| compound | space group | system | method | remark | surface energy γ [J m-2] |
|---|---|---|---|---|---|
| ordered TiGe0.5Si1.5 | C222_1, orthorhombic | (110) slab, 2 Si termination above 2 Ti | DFT (r2SCAN) | - | 1.84 |
| NiBi2 | C2/m | (100) surface, ending in Bi over Bi and Ni | DFT (r2SCAN) | - | 0.18 |
| FeRh4Si2 | R-3m | (0001) surface, 13.3 Å film | hybrid DFT (HSE06) | doubtful: it includes the strain energy of another functional's geometry | 1.80 |
| nickel germanide | P6/mmm, hexagonal | (10-10) slab, 14.3 Å film | DFT (LDA) | doubtful: it includes the strain energy of another functional's geometry | 1.68 |
| Zn3BeSe4 | P-43m, cubic | (331) slab | r2SCAN+rVV10 | - | 0.75 |
| La2NbO5 | C2/m, monoclinic | (11-1) slab | DFT (r2SCAN) | - | 0.91 |
| ordered Hf0.5Zr0.5Au2 | P4/mmm, tetragonal | (110) slab, HfZrAu4 termination above HfZrAu4 | DFT (r2SCAN) | - | 1.20 |
| GaAl4 | R-3m | (10-14) surface | DFT (r2SCAN) | - | 0.81 |
| MoReSi2 | P21 | (10-1) surface | DFT (r2SCAN) | - | 2.40 |
| CaNbO3 | Pnma | (001) surface | DFT (r2SCAN) | - | 1.38 |
| BaPd2Ag4 | I4/mmm | (100) surface, 3.5 Å film | SG4 | doubtful: it includes the strain energy of another functional's geometry | 1.18 |
| SrNi2Ge2 | I4/mmm, tetragonal | (103) slab, Ni termination above Ge | DFT (r2SCAN) | - | 0.90 |
| In3AsP2 | Imm2, orthorhombic | (132) slab | DFT (r2SCAN) | - | 0.67 |
| CsHgBr3 | P3_121, trigonal | (11-21) slab | r2SCAN+rVV10 | - | 0.21 |
| NbFe6Al5 | Immm, orthorhombic | (011) slab, a half-occupied layer of Al termination above Fe, Al, Fe and Al | DFT (r2SCAN) | - | 2.14 |
| YZrRe3Os | P6_3mc, hexagonal | (10-13) slab | DFT (r2SCAN) | - | 2.64 |
| Ba3Cd2Sc2P2O5 | I4/mmm, tetragonal | (001) slab | DFT (r2SCAN) | may be polar | 0.97 |
| Ag2CdGeTe3Se | P1, triclinic | (100) slab | DFT (r2SCAN) | - | 0.27 |
| Ga2VO4 | Imma, orthorhombic | (101) slab, a half-occupied layer of V termination above Ga | DFT (r2SCAN) | - | 1.21 |
| Ba2InSbO6 | Fm-3m | (100) surface | DFT (r2SCAN) | - | 1.20 |
| strontium iodide | Fm-3m, cubic | (111) slab | DFT (r2SCAN) | - | 0.13 |
| Hf2(CN2)N2 | Immm, orthorhombic | (010) slab | DFT (r2SCAN) | - | 0.91 |
| Ca3WN3 | Cmcm, orthorhombic | (001) slab | DFT (r2SCAN) | - | 0.72 |
| perovskite gadolinium indate | - | (001) slab, 8.3 Å film | PBEsol+SOC | - | 1.27 |
| Sb2As | P-3m1, trigonal | (20-21) slab | r2SCAN+rVV10 | perhaps lowered by a distortion | 0.42 |
| Mo2Co3Si | P6_3/mmc, hexagonal | (11-21) slab, no spin | DFT (PBEsol) | - | 3.22 |
| Ta4BeB3 | Amm2, orthorhombic | (001) slab | DFT (r2SCAN) | - | 3.88 |
| CaMgAl | Imma, orthorhombic | (103) slab | DFT (r2SCAN) | - | 0.85 |
| ordered Sn0.8Si0.2Te | P1, triclinic | (1-10) slab | r2SCAN+rVV10 | - | 0.38 |
| SiB12C2 | Cm, monoclinic | (20-1) slab | DFT (r2SCAN) | - | 2.54 |
| Pb3CdSe4 | Pm-3m, cubic | (110) slab | r2SCAN+rVV10 | - | 0.41 |
| ZrNbSb | Pnma | (101) surface | DFT (r2SCAN) | - | 1.55 |